First-principles data

- Ag6AuIn2 in C2/m: r2SCAN meta-GGA density of states at the Fermi level 0.27 per eV per atom
- hexagonal NbMnGe (niobium manganese germanide) in P-62m: r2SCAN meta-GGA density of states at the Fermi level 0.57 per eV per atom
- CaYNi4Si4 in P4/mmm: r2SCAN meta-GGA density of states at the Fermi level 0.53 per eV per atom
- cubic intermetallic TiCrMnAl in F-43m: r2SCAN meta-GGA density of states at the Fermi level 0.44 per eV per atom
- tetragonal intermetallic Ni4AuZn5 in P4/mmm: r2SCAN meta-GGA density of states at the Fermi level 0.32 per eV per atom
- Sr2Pd3PtZn4 in P-4m2: r2SCAN meta-GGA density of states at the Fermi level 0.25 per eV per atom
- AgIn2 in Fm-3m: r2SCAN meta-GGA density of states at the Fermi level 0.34 per eV per atom
- tetragonal Ti2NbP2 (titanium niobium phosphide) in P4/mbm: r2SCAN meta-GGA density of states at the Fermi level 0.60 per eV per atom